First-principles data

Ni$_{2}$V (I4/mmm, No. 139)
functional: PET-OMat-S (machine-learned potential)
unit-cell volume (Z = 2): 69.46 Å³